Simulation summary

According to r2SCAN with HSE06 band edges, an interstitial H atom in Zn4B6O13 (No. 217) has a transition level above valence band (+1/-1) of 4.08 eV and a transition level below conduction band (+1/-1) of 1.40 eV.

At the r2SCAN level, Na2PtTeO6 (No. 163) shows a rms displacement at 298 K (Na, c) of 0.103 Å, a rms displacement at 298 K (Na, perpendicular to c) of 0.105 Å, a rms displacement at 298 K (Pt, c) of 0.073 Å, a rms displacement at 298 K (Pt, perpendicular to c) of 0.058 Å, a rms displacement at 298 K (Te, c) of 0.078 Å and a rms displacement at 298 K (Te, perpendicular to c) of 0.059 Å.

At the r2SCAN level, Hf2Ni2Pd (No. 127) shows a nearest neighbours (Ni–Ni) of 2.46 Å, a nearest neighbours (Hf–Ni) of 2.55 Å and a nearest neighbours (Ni–Pd) of 2.74 Å.

According to r2SCAN, ScHf5Ir6 (No. 71) has a states at Fermi level with spin-orbit coupling of 0.65 per eV per atom and a cohesive energy with spin-orbit coupling of 7.03 eV/atom.

According to r2SCAN+SOC, a neutral native Se interstitial in Sc4BiSe3 (No. 47) (32-atom cell, from the pure elements) (remark: doubtful: it includes the strain energy of another functional's geometry) has a formation energy of 1.46 eV.

At the r2SCAN level, Zr6MnAs2 (No. 189) shows a quadrupole coupling size (As) of 3.10 MHz and a highest NQR line (As) of 1.55 MHz.

At the PBEsol+DMFT level, Ba2FeTaO6 (No. 123) (+0.8% biaxial strain in the (001) plane) (remark: not the ground state) shows a largest lasting moment of a d shell in the paramagnet of 4.656 μB and a largest instantaneous moment of a d shell of 4.690 μB.

At the r2SCAN+rVV10 with HSE06 band edges level, N on Se's site in CdZnSe2 (Pmn21) (site 2a at 0 0.44 0.13, in the growth that favours it most) shows a formation energy with Fermi level in mid gap of 2.31 eV.

According to SOGGA11, Ta8CuRuRh2 (I4/mmm) has a density of states within about 0.4 eV of the Fermi level of 0.920 states/eV per atom.

At the HSE06 level, the neutral C vacancy (site 1 of 4) in MoSi3C4 (No. 1) (32-atom cell) (remark: doubtful: the cells may differ in a second way, such as a distortion that only some of them made, so their differences needn't come from the stated change) shows a density of states within about 0.4 eV of the Fermi level of 0.064 states/eV per atom.

At the r2SCAN level, CsSc6Se8 (P2/m) shows a bulk modulus of 39 GPa.

At the r2SCAN+U level, Sr2UNpO6 (No. 14) shows an electron effective mass of 2.70 electron masses.

At the r2SCAN level, CaLaPd5Sb2 (No. 123) shows a quadrupole coupling size (La) of 19.4 MHz, a highest NQR line (La) of 4.16 MHz, a field gradient Vzz (Sb) of 21.3 ×10²¹ V/m², a field gradient's asymmetry (Sb) of 0.00, a quadrupole coupling size (Sb) of 279 MHz and a highest NQR line (Sb) of 83.8 MHz.

At the r2SCAN+SOC level, electron carriers in BaYCuTeSe2 (No. 63) (remark: The undoped crystal's own electrons and holes change the coefficient by 10 μV/K or more up to 10¹⁸ per cm³ at 900 K, and the second set's often at heavier doping and lower temperature too. Those values hang on the gap, and on giving electrons and holes the same relaxation time. r2SCAN usually makes a gap too narrow. HSE06 gives these bands a gap of 1.32 eV) shows a Seebeck coefficient at 900 K (doping 1e+18 per cm³) of -519 μV/K, a Seebeck coefficient at 900 K (doping 1e+19 per cm³) of -395 μV/K, a Seebeck coefficient at 900 K (doping 1e+20 per cm³) of -205 μV/K and a Seebeck coefficient at 900 K (doping 1e+21 per cm³) of -65 μV/K.

According to PBEsol, the (11-20) CsLaTe2 surface (No. 160) (7.0 Å film) has a calculated band gap of 1.32 eV.

At the r2SCAN+U level, the (100) monoclinic V2O3 surface (outermost layer O, subsurface V) shows an outer atoms move out from slab middle (O) of -0.05 Å.

According to r2SCAN+rVV10, the Co2FeAl (100)/Zr2InN (0001) interface has a work of separation of 4.93 J/m², a shortest distance across of 2.50 Å and a contact potential of -0.40 eV.

At the HSE06 level, CuBS2 (No. 122) shows a magnetic moment of 0.00 μB per atom.

At the HSE06 level, a substitutional S impurity at the N site (site 3 of 3) in B3N2P (No. 21) (1 in 8) (remark: doubtful: it includes the strain energy of another functional's geometry) shows a substitution energy of 4.07 eV.

At the r2SCAN level, PbBeSiO4 (Cm) shows a field gradient Vzz (Pb) of -17.4 ×10²¹ V/m², a field gradient's asymmetry (Pb) of 0.10, a field gradient Vzz (Be) of -0.111 ×10²¹ V/m², a field gradient's asymmetry (Be) of 0.54, a quadrupole coupling size (Be) of 0.142 MHz and a highest NQR line (Be) of 0.074 MHz.

At the r2SCAN level, CaIrGe (No. 129) shows a unscreened plasma energy of free electrons of 3.52 eV, a least unscreened plasma energy over polarisations of 3.26 eV, a lowest plasmon of 14.44 eV, a sunlight absorbed by an opaque piece of 53 %, a daylight through a 10 nm film of 30 % and a width of hyperbolic range of 0.00 eV.

At the r2SCAN+U level, Li7W5O16 (P1) shows a density of 6.79 g/cm³ and an energy above competing phases of 86 meV/atom.

At the r2SCAN+D4 level, Sb3S2 (No. 12) shows a barrier to sliding of 3.85 meV/Å².

At the r2SCAN+rVV10 level, single-layer Bi2Te3 contacted by Pt (100) (remark: the sheet didn't stay whole) shows a unrelaxed work of separation of 2.593 J/m², a spacing of 2.076 Å, a work function of the contact of 5.808 eV and a change of vacuum level on adding the sheet of -1.161 eV.